First-principles data

1. BaB4S7 (Pmn21): r2SCAN meta-GGA (remark: signs depend on the cell's orientation) second-harmonic coefficient (d33) -17.6 pm/V, second-harmonic coefficient (d31) 8.16 pm/V, second-harmonic coefficient (d32) 4.79 pm/V
2. Zn$_2$CdS$_3$ (#9): r2SCAN meta-GGA (remark: signs depend on the cell's orientation) second-harmonic coefficient (d33) 13.2 pm/V, second-harmonic coefficient (d11) -9.97 pm/V, second-harmonic coefficient (d12) 9.78 pm/V, second-harmonic coefficient (d32) -6.98 pm/V, second-harmonic coefficient (d31) -6.88 pm/V, second-harmonic coefficient (d13) 0.23 pm/V